First-principles data

We ran r2SCAN meta-GGA on PdIrYGe2 (space group I-4m2) and found that its optical absorption per unit volume of a small spherical particle in water between 400 and 700 nm is 20 μm²/μm³ and its optical absorption per unit volume of a small spherical particle in water between 700 and 1350 nm is 5.9 μm²/μm³.

We ran PET-MAD-S 1.6 (machine-learned potential) on CdBe4Te5 (space group P3m1) and found that its lowest Γ-point phonon frequency excluding acoustic modes (imaginary reported as negative) is 20.17 cm⁻¹.

When Mo2Ca2Sr3BaO12 (space group R3m) is calculated with r2SCAN meta-GGA, the ⟨V_Bader⟩(Ba) is 22.8 Å3, the ⟨V_Bader⟩(Sr) is 17.9 Å3, the ⟨V_Bader⟩(Ca) is 10.4 Å3, the ⟨V_Bader⟩(Mo) is 8.1 Å3 and the ⟨V_Bader⟩(O) is 14.3 Å3.

When Co5Te4O12Cl2 (space group C2/c) is calculated with r²SCAN+U+rVV10, the average partial charge on cobalt by Bader partitioning is 1.43 e, the average partial charge on tellurium by Bader partitioning is 2.34 e, the average partial charge on chlorine by Bader partitioning is -0.72 e and the average partial charge on oxygen by Bader partitioning is -1.25 e.